Computed values

TaAl2 (Pnma) by r²SCAN → 450 nm reflectance 53 %, 550 nm reflectance 51 %, 633 nm reflectance 54 %, 650 nm reflectance 54 %